Computed values

orthorhombic Pd2Te [Pnma]; r²SCAN; interband ε2 (3 eV): 9.5; interband ε2 (5 eV): 5.4
monoclinic C11H17NO [C2]; r2SCAN+rVV10; mean Bader charge (C): 0.11 e; mean Bader charge (H): 0.06 e; mean Bader charge (O): -1.20 e; mean Bader charge (N): -1.09 e